Calculated properties

According to r2SCAN + SOC, free holes in Ga2CuAgTe2Se2 (C2, monoclinic) (remark: The undoped crystal's own electrons and holes change the coefficient by 10 μV/K or more up to 10¹⁸ per cm³ at 600 K and up to 10¹⁹ at 900 K, and the second set's often at heavier doping and lower temperature too. Those values, of which some even have their sign reversed, hang on the gap, and on giving electrons and holes the same relaxation time. r2SCAN usually makes a gap too narrow. HSE06 gives these bands a gap of 1.07 eV) has a maximum PF/τ at 300 K with a Seebeck coefficient of at least 100 μV/K in magnitude of 6.1 ×10¹⁰ W/(m K² s) and a maximum PF/τ at 600 K with a Seebeck coefficient of at least 100 μV/K in magnitude of 25 ×10¹⁰ W/(m K² s).

At the HSE12s level, AlB2-type ScB2 (+1.6% biaxial (0001) strain at constant perpendicular cell length) shows a lowest optical phonon frequency at Γ (imaginary shown as negative) of 411.6 cm⁻¹.

According to r²SCAN, intermetallic YMg5Ir (Cmcm, orthorhombic) has an imaginary part of the interband dielectric function at 0.5 eV of 112, an imaginary part of the interband dielectric function at 0.75 eV of 78, an imaginary part of the interband dielectric function at 1 eV of 50, an imaginary part of the interband dielectric function at 1.25 eV of 37, an imaginary part of the interband dielectric function at 1.5 eV of 24 and an imaginary part of the interband dielectric function at 2 eV of 15.

At the r2SCAN+rVV10 with HSE06 band edges level, Pmc21 AlGaN2(100) [wurtzite (11-20)] on Cmc21 K2S3(010) shows a valence band offset (AlGaN2 relative to K2S3) of -1.51 eV and a conduction band offset (AlGaN2 relative to K2S3) of 0.515 eV.

According to r2SCAN+U+rVV10, the silver nickel fluoride AgNiF6 (P-1, triclinic) has a mean atomic volume of 11.7 Å³ per atom.

According to r²SCAN, the titanium tantalum germanide Ti3Ta2Ge3 (P63/mcm, hexagonal) has a bulk elastic modulus of 155 GPa.

At the r2SCAN+rVV10 level, Fm-3m LaH2(111) on I4/mmm Sr4As2O(001) (remark: this method failed a lab check: work of separation) shows an ideal work of separation of 0.59 J m-2.

According to r2SCAN and r2SCAN+rVV10, the zinc beryllium telluride Zn3BeTe4 (P-43m, cubic) (remark: signs depend on the cell's orientation) has a r41 (ionic) of -0.05 pm/V.

According to r²SCAN, HgCr2Se3S (Imm2) has a local magnetic moment on S of -0.08 μB.

At the r²SCAN level, a (10-11) slab of calcium silver antimonide CaAg4Sb2 (R-3m, rhombohedral) (top layer Ag, then Ag and, on the other side, top layer Sb, then Ag) shows a surface energy γ̄ (mean of top and bottom surfaces) of 0.78 J m-2 and an average tensile surface stress (τ11 + τ22)/2 of 0.8 N/m.

According to r2SCAN+rVV10 with HSE06 band edges, the P42/nmc ZrO2 (001)/Pbca HfO2 (001) heterojunction, fit 2 has a valence band offset (ZrO2 relative to HfO2) of -0.254 eV and a conduction band offset (ZrO2 relative to HfO2) of -0.571 eV.

At the r2SCAN+rVV10 level, Nb4P2S21 (C2, monoclinic) shows an in-plane conduction-band effective mass of 3.8 mₑ, an electron effective mass for density of states calculations of 5.2 mₑ, a conduction-band effective DOS at 300 K of 2.9e+20 cm⁻³, an E_CB2 − E_CB1 of 0.07 eV, a hole effective mass of 6.8 mₑ and an in-plane mh* of 4.6 mₑ.

At the r2SCAN+U level, MnAsO4·H2O (C2/c, monoclinic) shows a nearest-neighbour H–O distance of 0.99 Å, a nearest-neighbour As–O distance of 1.68 Å and a nearest-neighbour Mn–O distance of 1.91 Å.

According to r2SCAN+rVV10, the F-43m BN (100)/P42/nmc HfO2 (001) interface, fit 2 has an ideal work of separation of 4.86 J m-2, a d_min (film–substrate) of 1.57 Å and an interfacial dipole of 3.31 eV.

According to r2SCAN + SOC, holes in 2H-MoS2 (P63/mmc) (remark: The undoped crystal's own electrons and holes change the coefficient by 10 μV/K or more up to 10¹⁸ per cm³ at 900 K, and the second set's often at heavier doping and lower temperature too. Those values hang on the gap, and on giving electrons and holes the same relaxation time. r2SCAN usually makes a gap too narrow. HSE06 gives these bands a gap of 1.42 eV) has a Seebeck coefficient α for a doping density of 1e+18/cm³ at 300 K of 455 uV/K, a Seebeck coefficient α for a doping density of 1e+19/cm³ at 300 K of 260 uV/K, a Seebeck coefficient α for a doping density of 1e+20/cm³ at 300 K of 98 uV/K and a Seebeck coefficient α for a doping density of 1e+21/cm³ at 300 K of 23 uV/K.

According to SOGGA, intermetallic Cr2Co3Ir3 (Fmmm, orthorhombic) (+0.75% [100] uniaxial strain) (remark: doubtful) has an electronic density of states near the Fermi level (within about 0.2 eV) of 1.005 states/eV per atom, a spin polarization near EF of 25.04 % and a maximum atom-resolved spin moment of 1.553 μB.

At the r2SCAN+rVV10 level, C12H2F8N2S4 (P21/c, monoclinic) shows an electron effective mass for density of states calculations of 8.4 mₑ, a conduction-band effective DOS at 300 K of 6.1e+20 cm⁻³, an E_CB2 − E_CB1 of 0.00 eV, a hole effective mass of 7.4 mₑ, a valence band DOS mass of 7.9 mₑ and a Nv at 300 K of 5.6e+20 cm⁻³.

According to r²SCAN, ZrIn2Ga (I4/mmm) has a lowest optical phonon frequency at Γ (imaginary shown as negative) of 86.50 cm⁻¹.

At the r²SCAN level, T2-phase Ta5GeB2 shows an rms displacement of Ta along c at 298 K of 0.047 Å, a root-mean-square displacement of tantalum perpendicular to the c axis at 298 K of 0.047 Å, an rms displacement of Ge along c at 298 K of 0.055 Å, a root-mean-square displacement of germanium perpendicular to the c axis at 298 K of 0.052 Å, an rms displacement of B along c at 298 K of 0.065 Å and a root-mean-square displacement of boron perpendicular to the c axis at 298 K of 0.068 Å.

According to PET-OMat-S (machine-learned potential), Sn2AsS (R-3m) (-3.6% uniaxial strain along [11-20]) has a mean atomic volume of 24.1 Å³ per atom.

At the r²SCAN level, YNaP2O7 (P21, monoclinic) (T = 300 K) shows a ρc_v of 2.00 MJ/(m³ K).

According to r2SCAN+rVV10, C9H14CuF3O3S (P-1, triclinic) has a heat of formation of -0.49 eV atom⁻¹.

According to PBEsol+DMFT, a neutral cobalt vacancy defect (VCo) (14-fold site) in intermetallic Ti2Co4Al3 (P-3m1, trigonal) (cell size N_atoms = 36) has a largest persistent d-electron local moment in the paramagnet of 0.375 μB and a largest equal-time local magnetic moment of any d shell of 1.601 μB.

According to r2SCAN with HSE06 band edges, P on Ga's site in CuAu-ordered Ga2AsP (P-4m2) has a (2+/+) charge transition level above the VBM of 0.70 eV, a (2+/+) charge transition level below the CBM of 1.19 eV, a (+/0) charge transition level above the VBM of 0.96 eV, a (+/0) charge transition level below the CBM of 0.93 eV, a (0/−) charge transition level above the VBM of 1.65 eV and a (0/−) charge transition level below the CBM of 0.25 eV.

According to r2SCAN+U, Cd2MnP2O8 (P-1, triclinic) has a mean atomic volume of 12.8 Å³ per atom.

According to r2SCAN+rVV10 and r2SCAN, Se2S (P1, triclinic) (remark: signs depend on the cell's orientation) has a piezoelectric matrix element e21 (stress-charge form) of -0.01 C m⁻², a piezoelectric matrix element e22 (stress-charge form) of -0.09 C m⁻², a piezoelectric matrix element e23 (stress-charge form) of 0.00 C m⁻², a piezoelectric matrix element e24 (stress-charge form) of 0.01 C m⁻², a piezoelectric matrix element e25 (stress-charge form) of 0.00 C m⁻² and a piezoelectric matrix element e26 (stress-charge form) of -0.02 C m⁻².

At the PBEsol + SOC level, antiperovskite Pt3SrP shows an electron-phonon coupling parameter λep of 1.25, a share of the total EPC constant due to the three lowest-frequency phonon branches of 61 %, a superconducting transition temperature of 7.0 K, a Tc (anisotropic) of 7.8 K, a McMillan Tc of 7.0 K and an Allen–Dynes Tc of 7.7 K. Experiment gives it a superconducting temperature of 8.4 K (antiperovskite-based tetragonal).

According to r2SCAN + SOC, β-ZrNI has a magnitude of the valence-band spin splitting of 0.00 meV, a valence-band spin-splitting coefficient α of 0.00 eV Å, an energy separation of the spin-split conduction bands of 0.00 meV and a spin-splitting coefficient α for conduction electrons of 0.00 eV Å.

At the r²SCAN level, intermetallic Sc2Al3 (Fdd2, orthorhombic) shows a ρ × λ (worst axis) of 23.6 ×10⁻¹⁶ Ω m².

According to r2SCAN+U, Ca3Fe2Si3O12 (Ia-3d) has a mean Bader atomic volume of calcium of 11.1 Å³, a mean Bader atomic volume of iron of 7.5 Å³, a mean Bader atomic volume of silicon of 2.9 Å³ and a mean Bader atomic volume of oxygen of 13.6 Å³.

According to r²SCAN, a neutral boron vacancy defect (VB) in CuCaBN (P4/nmm, tetragonal) (32-atom cell, μi = μi(pure element)) has a defect formation enthalpy ΔHf of 2.60 eV.

According to PET-OMAD-S (machine-learned potential), GaSbNP (P3m1, trigonal) (in the GaAlNP lattice) has a lowest optical phonon frequency at Γ (imaginary shown as negative) of 46.04 cm⁻¹.